{"formula": "ZrNiGa", "sg": "No. 189", "xc": "DFT (r2SCAN)", "cell volume V [Å³]": 139.9, "number of atoms in the cell": 9}
{"formula": "alpha-CaB4O7", "xc": "B3LYP", "cell volume V (Z = 8) [Å³]": 984.0}
{"formula": "AlB2-type YB2", "xc": "DFT (r2SCAN)", "cell volume V [Å³]": 36.44, "number of formula units Z": 1}
{"formula": "Ba3CaSe4", "sg": "No. 156", "xc": "DFT (r2SCAN)", "cell volume V [Å³]": 565.1, "number of formula units Z": 2, "volume per atom [Å³]": 35.32}